Computed values

I₂PbS₂Sn₂ (C2/m, monoclinic) was studied in HSE06, where its formation energy referenced to the C2/m phases of Pb₃S₂I₂ and Sn₃S₂I₂ equals -9.417 meV per atom.